First-principles data

AgZn5 (space group P4/mmm) / r2SCAN / unit cell volume: 88.25 Å³ / number of atoms in the cell: 6